Simulation summary

1. BaZnSe2 (Pnma): r2SCAN and r2SCAN+rVV10 highest polar LO phonon frequency 264 cm⁻¹
2. BaVS3 (Cmc2_1): r2SCAN and PBEsol+U highest polar LO phonon frequency 488 cm⁻¹
3. Cu2HgSiTe3S (Cm): r2SCAN and r2SCAN+rVV10 highest polar LO phonon frequency 467 cm⁻¹
4. K2MnU3O11 (R-3c): r2SCAN+U and HSE06 highest polar LO phonon frequency 814 cm⁻¹
5. Li2GeO3 (Cmc2_1): r²SCAN highest polar LO phonon frequency 903 cm⁻¹
6. Gd3Lu5O12 (P1): r2SCAN and HSE06 highest polar LO phonon frequency 614 cm⁻¹
7. Na10SrSn12 (I-43m): r²SCAN highest polar LO phonon frequency 168 cm⁻¹
8. AgBiZrS4 (Imma): r²SCAN highest polar LO phonon frequency 336 cm⁻¹